Simulation summary

[r²SCAN+rVV10] AgRe4O8F13 (space group C2, No. 5): heat of formation = -2.10 eV atom⁻¹
[r²SCAN] Sc5Zr4Zn (space group P4/mmm, No. 123): heat of formation = -0.04 eV atom⁻¹
[r²SCAN] In1.5Sc0.5Si2O7 (space group C2/m, No. 12), disordered solid solution: heat of formation = -2.74 eV atom⁻¹
[r²SCAN] Li4PtIrO6 (space group C2, No. 5): heat of formation = -1.50 eV atom⁻¹